| Crystal | Symmetry | Method | Shortest O–X distance (X in the first shell) [Å] | Maximum first-shell bond length around oxygen [Å] |
|---|---|---|---|---|
| CaGe4O9 | C2 | r²SCAN | 1.744 | 1.919 |